{"compound": "CsPb2VI8", "space_group": "P-1, no. 2", "method": "r²SCAN+U+rVV10", "theoretical least direct gap [eV]": 1.02, "theoretical band gap with spin-orbit coupling [eV]": 0.84}
{"compound": "Cs2Cd2S3", "space_group": "C2/m, no. 12", "method": "HSE06", "theoretical least direct gap [eV]": 2.47, "theoretical band gap with spin-orbit coupling [eV]": 2.47}